| Compound | Case | Functional | Remark | RPBE activation energy for H$_2$O dissociation from the gas phase [eV] | Dissociation barrier of adsorbed H$_2$O (RPBE) [eV] | RPBE transition-state energy for H$_2$O dissociation [eV] | RPBE energy of H$_2$O fragments coadsorbed on neighboring sites [eV] |
|---|---|---|---|---|---|---|---|
| B19 IrW | (001) surface plane | RPBE | on (001), next to Ir and W | 0.60 | 0.73 | 0.60 | -0.18 |